Computed values

crystal & space group & case & theory & density of states within about 0.4 eV of the Fermi energy [states/eV per atom] \\
\hline
Ti5Si2Bi & Fmmm & As substituting for Si, 1 in 8 & r2SCAN meta-GGA & 0.913 \\